| Crystal | Symmetry | Theory | Result |
|---|---|---|---|
| BaLa5Ag6 | Cmmm | r2SCAN | unscreened Drude ħω_p 4.13 eV; minimum principal-axis bare plasma energy ħω_p,min 3.72 eV; lowest plasmon energy 10.26 eV; plasmonic quality factor −ε1/ε2 at 633 nm 0.11; total solar absorptance of an opaque surface 42 %; T_vis of a 10 nm film 37 % |
| Pt4Ca2Si3As | P-4m2 | r2SCAN | absolute value of eQV_zz/h at the arsenic nucleus 71.7 MHz; frequency of the uppermost As NQR line 35.9 MHz |